First-principles data

We ran r2SCAN on Ca<sub>5</sub>Ge<sub>3</sub>H (space group I4/mcm) and found that its B<sub>0</sub> is 46 GPa. When C<sub>10</sub>H<sub>12</sub>N<sub>2</sub>O<sub>2</sub> (space group P-1) is calculated with r2SCAN+rVV10, the first-order pressure coefficient of the electronic gap is -66.9 meV/GPa, the theoretical volume deformation potential of the band gap a<sub>V</sub> is 0.87 eV, the theoretical logarithmic volume derivative of the minimum direct bandgap is 1.10 eV and the bulk modulus is 13.0 GPa. When Lu<sub>3</sub>FeSb (space group P4/mmm) (keeping the La<sub>3</sub>FeSb lattice) is calculated with PBEsol (remark: doubtful), the lowest zone-centre optic mode frequency (negative when imaginary) is 23.46 1/cm. We ran HSE06 on a (0 1 1)-oriented surface of YBi<sub>15</sub>O<sub>24</sub> (space group Pm) (outermost layer 2 O, subsurface O and 2 O, from the bulk band edges) and found that its surface ionization energy is 6.15 eV. When In<sub>2</sub>ZnSnSe<sub>4</sub> (space group I-42m) is calculated with PBEsol, the density is 5.991 g cm⁻³, the avg. NN distance r<sub>NN</sub> is 2.687 angstrom, the unit-cell edge length a is 7.914 angstrom, the lattice constant c is 6.458 angstrom and the mean In-site bond distance (CN = 10) is 3.318 angstrom. When Pm-3m ErMg(100) on I41md NbAs(001) is calculated with r2SCAN+rVV10, the shortest interfacial contact distance is 2.98 angstrom. We ran r2SCAN on Tl<sub>4</sub>AgBr<sub>3</sub>I<sub>2</sub> (space group C2/m) and found that its electron band mass is 0.48 m_0. When ScAg<sub>5</sub> (space group C2/m) is calculated with r2SCAN, the atomic volume is 17.9 A^3/atom. When Cs<sub>3</sub>U<sub>3</sub>SnSe<sub>8</sub> (space group R-3m) is calculated with HSE06, the theoretical electronic band gap is 0.73 eV. When InGa<sub>3</sub>Sb<sub>3</sub>As (space group Pmm2) is calculated with MACE-MPA-0 (machine-learned potential), the lowest zone-centre optic mode frequency (negative when imaginary) is 43.15 1/cm. We ran PBEsol on a (11-20)-oriented surface of 211 MAX phase Hf<sub>2</sub>AlC (thickness t = 4.9 Å) and found that its WF is 3.71 eV. When Zn<sub>2</sub>TeO<sub>5</sub> (space group C2/c) is calculated with HSE06, with r2SCAN's spin-orbit correction, the theoretical bandgap of the photodiode absorber is 3.11 eV. We ran r2SCAN on KTi4SiO2Te2 (space group P4/mmm) and found that its ΔE<sub>f</sub> is -1.67 eV atom⁻¹. We ran r2SCAN+U+rVV10 on CdI2-type vanadium diiodide (space group P-3m1) (at 600 kelvin) and found that its κ<sub>ph</sub> ∥ a is 5.0 W/mK, its b-direction phonon thermal conductivity k<sub>ph</sub> is 5.0 W/mK and its c-axis lattice thermal conductivity is 0.46 W/mK. We ran r2SCAN+D3(BJ) on BiSbTe<sub>3</sub> (space group C2/m) and found that its ΔE<sub>f</sub> is -0.15 eV atom⁻¹. We ran r2SCAN on TaNiZn (space group Pmma) and found that its shortest Ni–Zn distance is 2.41 angstrom, its Zn–Zn nearest-neighbor distance is 2.41 angstrom and its shortest Ta–Ni distance is 2.62 angstrom.